compound & space group & functional & result \\
\hline
Zr₂TeS₃ & C2/m, no. 12 & HSE06 + SOC & undoped Seebeck coefficient (best conducting, 300 K) 593 μV/K; undoped Seebeck coefficient (best conducting, 600 K) 317 μV/K; undoped Seebeck coefficient (best conducting, 900 K) 214 μV/K; undoped Seebeck coefficient (second, 900 K) -26 μV/K \\
TiSb₂ & I4/mcm, no. 140 & HSE06 + SOC & undoped Seebeck coefficient (a, 300 K) -9 μV/K; undoped Seebeck coefficient (a, 600 K) -14 μV/K; undoped Seebeck coefficient (a, 900 K) -14 μV/K; undoped Seebeck coefficient (c, 300 K) -34 μV/K; undoped Seebeck coefficient (c, 600 K) -56 μV/K; undoped Seebeck coefficient (c, 900 K) -54 μV/K \\